First-principles data

Zn4Mn3Cr (space group P4/mmm) by PBEsol (remark: not the ground state) => unit cell volume 103.1 Å³, number of atoms in the cell 8
Ga4In2P3Sb3 (space group P3m1) by PET-OMat-S (machine-learned potential) => cell volume V 327.0 Å³, number of atoms in the cell 12
BOCl (space group Pca21) by r2SCAN+D4 => unit-cell volume 151.4 Å³, number of formula units Z 4, volume per atom 12.62 Å³
Ga2SeS2 (space group Imm2) by r2SCAN+D4 => volume of the unit cell (10 atoms) 224.6 Å³
Mo2Li3N4 (space group R-3m) by r2SCAN => volume of the conventional unit cell (hexagonal axes) 245.4 Å³, number of formula units Z 3
Mn2CsAs2 (space group I4/mmm) by r2SCAN => volume of the conventional unit cell 265.7 Å³, number of atoms in the cell 10
VZrCa2O6 (space group P-1) by PBE+U => unit cell volume 246.0 Å³, number of atoms in the cell 20
C15 Ni2La (space group Fd-3m) by r2SCAN => cell volume 390.6 Å³, number of atoms in the cell 24
Co2MoTiSi2 (space group Pmc21) by SevenNet-0 (machine-learned potential) => cell volume V 154.5 Å³, number of atoms in the cell 12
GaTh2 (space group I4/mcm) by r2SCAN+D4 => unit cell volume (12 atoms) 328.7 Å³, volume per atom 27.39 Å³
TiRuNi2Si5 (space group P3m1) by PBEsol => volume of the unit cell (9 atoms) 126.2 Å³
edgarbaileyite (Hg6Si2O7) by r2SCAN+rVV10 => unit-cell volume 496.5 Å³, number of formula units Z 2
Al6GaN4As3 (space group R3m) by PBEsol => unit-cell volume (hexagonal axes, 42 atoms) 627.2 Å³, volume per atom 14.93 Å³
Ga5AlAs4N2 (space group P3m1) by PET-OMAD-S (machine-learned potential) => volume of the unit cell 224.1 Å³, number of formula units Z 1
MgHg2O3 (space group Cmc21) by MACE-MPA-0 (machine-learned potential) => cell volume (Z = 4) 386.7 Å³, volume per atom 16.11 Å³
Ga3InP2Sb2 (space group Cmm2) by PBEsol => volume of the unit cell 407.2 Å³, number of atoms in the cell 16